Computed values

Calculations on Bi2InAlSe5 (P3m1) with HSE06 with spin-orbit coupling yield a fraction of the CBM spin texture along a single axis (HSE06) of 50 %, a CB-edge spin splitting Δc from HSE06 of 121 meV, a HSE06+SOC band gap of 0.09 eV, a HSE06 VB-edge uniaxial spin fraction of 50 %, a valence-band-edge spin splitting calculated with HSE06 of 103 meV and a Rashba parameter at the conduction band minimum (HSE06) of 1.65 eV Å.